Formula	Symmetry	Method	Result
Cl6 In2 U1	#14	r²SCAN+U	magnetic moment on the uranium atom 1.89 μB
Cr1 Fe2 N1 Pt1	#123	r²SCAN	magnetic moment on the chromium atom -2.34 μB; magnetic moment on the iron atom 2.76 μB; magnetic moment on the platinum atom 0.26 μB; magnetic moment on the nitrogen atom 0.06 μB
Ni3Ir	C2/m	r²SCAN	magnetic moment on the iridium atom 0.57 μB
Ca3 Eu1 O1 Sb2	#107	r²SCAN+rVV10	magnetic moment on the europium atom 6.83 μB
Cr1 Ga1 O6 Ta1	#102	r²SCAN+U	magnetic moment on the chromium atom 1.77 μB
Mn3Ga	Fm-3m	r²SCAN	magnetic moment on the gallium atom -0.09 μB
Ac1 Ni1 O4 Sr1	#107	r²SCAN+U	magnetic moment on the nickel atom 1.22 μB
UCl₃·7H₂O	#2	r²SCAN+rVV10	magnetic moment on the uranium atom 2.57 μB
Cs1 F6 Mo1 Rb2	#14	r²SCAN+U	magnetic moment on the molybdenum atom 1.76 μB
Cu1 Mn1 Se4 Zn2	#121	r²SCAN	magnetic moment on the copper atom -0.22 μB; magnetic moment on the manganese atom 4.08 μB; magnetic moment on the selenium atom -0.06 μB
Ca1 F6 In1	#225	r²SCAN	magnetic moment on the fluorine atom 0.17 μB
Ba2 F8 Np1	#12	r²SCAN+U	magnetic moment on the neptunium atom 2.58 μB